Computed values

compound & symmetry & case & functional & result \\
\hline
(100)-oriented Zn$_5$In$_2$Te$_8$ surface & I-4m2, tetragonal & - & r²SCAN+rVV10 & surface ionisation energy 5.41 eV \\
MgV4O10 & P-1 & (01-1) surface, ending in O (out of VO) over V (out of VO) and O, from the bulk band edges & HSE06 & surface ionisation energy 8.45 eV \\
MgCdZnSe3 & P63mc & (10-10) surface, 3.6 Å film & r²SCAN & surface ionisation energy 5.87 eV \\
(0001)-oriented CsGdS$_2$ surface & R-3m, rhombohedral & a half layer of Cs termination above S, from the bulk band edges & HSE06 & surface ionisation energy 2.31 eV \\
Ba2UO2(PO4)2 & P-1 & (01-1) surface, ending in O over 2 O, from the bulk band edges & r²SCAN & surface ionisation energy 6.88 eV \\
(100)-oriented Ba$_2$ZnS$_3$ surface & Pnma, orthorhombic & a half layer of Ba termination above S, from the bulk band edges & HSE06 & surface ionisation energy 5.04 eV \\
Ba2NiRhO6 & Fm-3m & (111) surface, ending in half a plane of Ni over BaO3, from the bulk band edges & HSE06 & surface ionisation energy 5.43 eV \\
(010)-oriented ordered Cd$_{0.8}$Hg$_{0.2}$S$_{0.6}$Te$_{0.4}$ surface & Cm, monoclinic & 4.3 Å film & r²SCAN & surface ionisation energy 5.85 eV \\
(20-1)-oriented ordered CuAlSe$_{1.5}$S$_{0.5}$ surface & C2, monoclinic & Se termination above Al, from the bulk band edges & HSE06 & surface ionisation energy 6.02 eV \\
(010)-oriented SrCuInSe$_3$ surface & P2$_1$/m, monoclinic & 8.1 Å film & r²SCAN & surface ionisation energy 5.19 eV \\
(100)-oriented Cu$_2$GeSSe$_2$ surface & Cmc2$_1$, orthorhombic & 11.5 Å film & HSEsol+SOC & surface ionisation energy 5.50 eV \\
InAl3As4 & R3m & (11-20) surface & r²SCAN+rVV10 & surface ionisation energy 5.47 eV \\
(100)-oriented LiGaCl$_4$ surface & P2$_1$/c, monoclinic & Cl termination above Li, from the bulk band edges & HSE06 & surface ionisation energy 8.80 eV \\
(001)-oriented IrV$_3$O$_9$ surface & C2/c, monoclinic & a half layer of IrO termination above O, from the bulk band edges & r²SCAN+U & surface ionisation energy 6.56 eV \\
(210)-oriented rock-salt CaS surface & Fm-3m, cubic & a half layer of CaS termination above CaS, from the bulk band edges & r²SCAN & surface ionisation energy 5.12 eV \\
(11-20)-oriented Na$_2$Li$_2$SrP$_2$ surface & R-3m, rhombohedral & 6.6 Å film & SCAN+rVV10 & surface ionisation energy 3.64 eV \\
(110)-oriented AlTiNbO$_6$ surface & P4$_2$nm, tetragonal & - & r²SCAN & surface ionisation energy 7.57 eV \\
(100)-oriented Sr$_7$W$_4$O$_{19}$ surface & C2/m, monoclinic & - & r²SCAN & surface ionisation energy 6.20 eV \\
(110)-oriented ZnIn$_2$SnP$_4$ surface & I-42m, tetragonal & ZnSnP$_2$ termination above P, from the bulk band edges & r²SCAN & surface ionisation energy 5.46 eV \\
Sb$_2$S$_2$Te & - & nanosheet, two layers, parallel, S over Sb & r²SCAN+rVV10 & ionisation energy 5.97 eV \\
(10-2)-oriented Na$_2$Zn$_2$O$_3$ surface & P2$_1$/c, monoclinic & Na termination above Zn, from the bulk band edges & r²SCAN & surface ionisation energy 3.80 eV \\
(241)-oriented Mg$_3$VO$_4$ surface & Cmmm, orthorhombic & Mg$_3$VO$_4$ termination above Mg$_3$VO$_4$, from the bulk band edges & HSE06 & surface ionisation energy 4.30 eV \\
(100)-oriented ordered ZnTe$_{0.25}$Se$_{0.75}$ surface & P-43m, cubic & a half layer of Zn termination above TeSe, from the bulk band edges & r²SCAN+rVV10 & surface ionisation energy 5.38 eV \\
(11-20)-oriented MgHfAs$_2$ surface & R-3m, rhombohedral & 7.6 Å film & PBEsol & surface ionisation energy 4.52 eV \\